Computed values

r²SCAN+rVV10 gives a neutral boron vacancy defect in B2S2O9 in C2 (B-rich) a formation energy of 10.02 eV.